First-principles data

## LiS2Sc (#156)
PBE+D3(BJ) results
unit cell volume (Z = 3): 243.9 Å³

## As2CuPtSr2 (#187)
WC results
volume of the conventional unit cell (6 atoms): 136.4 Å³
volume per atom: 22.73 Å³

## AuCaGe (#189)
GGA-PBEsol results
cell volume V (9 atoms): 182.9 Å³

## CdCu2GeTe4 (#121)
PET-MAD-S 1.6+D3(BJ) (machine-learned potential) results
unit cell volume (16 atoms): 450.2 Å³

## In2GaAl2Sb5 (Cm)
PET-OMAD-S (machine-learned potential) results
cell volume V: 620.9 Å³
number of atoms in the cell: 20

## CoPTa (#62)
r²SCAN results
volume of the unit cell (Z = 4): 150.2 Å³

## GeIrNi3Si3 (#6)
GGA-PBEsol results
unit cell volume (8 atoms): 102.4 Å³

## Fe2InTh2 (#71)
r²SCAN results
unit-cell volume (10 atoms): 226.5 Å³
volume per atom: 22.65 Å³

## Co2NiP2Pt (#189)
GGA-PBE results
volume of the conventional unit cell (18 atoms): 216.0 Å³
volume per atom: 12.00 Å³

## Fe4Ge3Mn (#229)
r²SCAN results
remark: doubtful
volume of the conventional unit cell (Z = 2): 198.3 Å³
volume per atom: 12.39 Å³

## KP4Pa2Sc (#166)
r²SCAN results
cell volume V (hexagonal axes, 24 atoms): 573.1 Å³

## CaTaO3 (Pm-3m)
GGA-PBEsol results
unit cell volume: 63.38 Å³
number of formula units Z: 1
volume per atom: 12.68 Å³

## Au8Ni (#139)
r²SCAN results
unit cell volume: 302.4 Å³
number of formula units Z: 2

## IrMoO48Sr6Ti5V11 (#1)
r²SCAN results
volume of the conventional unit cell (72 atoms): 1033 Å³

## CdPb2Se4Sn (#10)
mBEEF results
unit-cell volume: 218.7 Å³
number of formula units Z: 1

## AlHf2 (#139)
HSE results
conventional cell volume: 121.7 Å³
number of atoms in the cell: 6

## BeYZn4 (#187)
r²SCAN results
unit cell volume (6 atoms): 93.24 Å³

## B2O6Pb3 (#12)
r2SCAN+rVV10 results
cell volume (22 atoms): 325.4 Å³
volume per atom: 14.79 Å³

## L12 Ni3Ti (#221)
MACE-MPA-0 (machine-learned potential) results
cell volume V (4 atoms): 47.03 Å³

## GaIn2Sn3Sr2Zn2 (#5)
N12 results
unit-cell volume (20 atoms): 506.0 Å³
volume per atom: 25.30 Å³

## Ge4LaSr (#191)
DFT-LDA results
cell volume V: 140.5 Å³
number of formula units Z: 1

## Al2GaP3 (#44)
GGA-PBEsol results
volume of the unit cell (12 atoms): 243.9 Å³

## cubic GeS (#225)
r²SCAN results
conventional cell volume: 156.5 Å³
number of atoms in the cell: 8

## elpasolite F6NaRb2Y (#225)
r²SCAN results
unit-cell volume (Z = 4): 688.4 Å³
volume per atom: 17.21 Å³